First-principles data

SnPb5S3Te2Se (Cm) by PBEsol -> conventional cell volume (Z = 2) 676.0 Å³
MnFe2Pd6 (C2/m) by r2SCAN -> unit cell volume 261.0 Å³, number of formula units Z 2
Ca2IrPdAl4 (Amm2) by r2SCAN -> conventional cell volume 320.6 Å³, number of atoms in the cell 16
Zn4SSe2Te (Cmmm) by r2SCAN -> unit-cell volume 308.6 Å³, number of formula units Z 2